Ni5Rh2Pt2 [No. 12]
functional: r²SCAN
volume per atom: 12.5 Å^3/atom

Cs3AgSe [No. 11]
functional: r2SCAN+rVV10 shifted to the HSE06 gap
refractive index n_b at 589 nm: 0.91
index of refraction for 589 nm light polarized perpendicular to the bc-plane: 2.28
n_c(589 nm): 2.34